First-principles data

Within r2SCAN, Li₂Bi(CO₃)(PO₄) [P2₁, No. 4] is found to have a mean Bader basin volume (Li) of 3.3 Å³, a mean Bader basin volume (Bi) of 18.6 Å³, a mean Bader basin volume (C) of 3.5 Å³, a mean Bader basin volume (P) of 2.8 Å³ and a mean Bader basin volume (O) of 16.6 Å³.
Within r2SCAN, MnAg₂Au [I-4m2, No. 119] is found to have a mean Bader basin volume (Mn) of 12.2 Å³, a mean Bader basin volume (Ag) of 17.2 Å³ and a mean Bader basin volume (Au) of 21.2 Å³.